formula, symmetry, system, method, remark, result
cubic WGe, P2₁3, under uniaxial strain of -3% in the [111] direction, r2SCAN meta-GGA, -, wavenumber of the lowest-lying optical phonon at the Brillouin zone centre (negative if imaginary) 82.98 cm⁻¹
Zr4RhIn, P4/mmm, -, GGA-PBEsol, -, wavenumber of the lowest-lying optical phonon at the Brillouin zone centre (negative if imaginary) 76.36 cm⁻¹
tetragonal AgRh₄Ti₅, P4/mmm, -, PET-OMat-S (machine-learned potential), -, wavenumber of the lowest-lying optical phonon at the Brillouin zone centre (negative if imaginary) 44.90 cm⁻¹
orthorhombic ordered Mg₀.₇₅Hg₀.₂₅S, Cmmm, -, GGA-PBEsol, doubtful: two programs disagree under PBEsol, wavenumber of the lowest-lying optical phonon at the Brillouin zone centre (negative if imaginary) -54.02 cm⁻¹
orthorhombic ordered Ga₀.₄Al₀.₆As₀.₆Sb₀.₄, Imm2, "(001) in-plane biaxial strain of +3%, no out-of-plane cell relaxation", r2SCAN meta-GGA, -, wavenumber of the lowest-lying optical phonon at the Brillouin zone centre (negative if imaginary) 57.20 cm⁻¹
tetragonal Ru₂AuGa₄, I4/mmm, -, HSE06 hybrid DFT, -, wavenumber of the lowest-lying optical phonon at the Brillouin zone centre (negative if imaginary) 18.81 cm⁻¹
SrCoO6Br, P312, -, PBEsol+U, -, wavenumber of the lowest-lying optical phonon at the Brillouin zone centre (negative if imaginary) 128.7 cm⁻¹
MnRh2Al3, P4/mmm, +3% biaxial strain in the (110) plane, HSE06 hybrid DFT, -, wavenumber of the lowest-lying optical phonon at the Brillouin zone centre (negative if imaginary) 89.73 cm⁻¹
NaIn2GaI4, P2/m, -1.5% uniaxial strain along [001], GGA-PBEsol, -, wavenumber of the lowest-lying optical phonon at the Brillouin zone centre (negative if imaginary) 23.18 cm⁻¹
rhombohedral TaS₂, R3̄m, under uniaxial strain of -0.8% in the [11̄00] direction, r2SCAN+D3(BJ), -, wavenumber of the lowest-lying optical phonon at the Brillouin zone centre (negative if imaginary) 224.6 cm⁻¹
tetragonal Ni₈Al₃B, P422, -, HSE06 hybrid DFT, -, wavenumber of the lowest-lying optical phonon at the Brillouin zone centre (negative if imaginary) 73.95 cm⁻¹
Zr5VAu2, P-4m2, -, GGA-PBEsol, not the ground state, wavenumber of the lowest-lying optical phonon at the Brillouin zone centre (negative if imaginary) 86.45 cm⁻¹
rhombohedral CNH₆F, R3m, (0001) plane strained biaxially by +1%, HSE06+D3, -, wavenumber of the lowest-lying optical phonon at the Brillouin zone centre (negative if imaginary) 128.2 cm⁻¹
trigonal Ca₂SF₂, P3̄m1, "+4.5% shear, axes [0001] and [11̄00]", vdW-DF2, -, wavenumber of the lowest-lying optical phonon at the Brillouin zone centre (negative if imaginary) 140.5 cm⁻¹
Au2InGaS4, I-4, -, optB88-vdW, -, wavenumber of the lowest-lying optical phonon at the Brillouin zone centre (negative if imaginary) -34.79 cm⁻¹
orthorhombic SrO₃, Aea2, "+3% shear, axes [100] and [010]", r2SCAN meta-GGA, -, wavenumber of the lowest-lying optical phonon at the Brillouin zone centre (negative if imaginary) 62.99 cm⁻¹; mean high-frequency relative permittivity 2.858; directionally averaged long-wavelength refractive index 1.691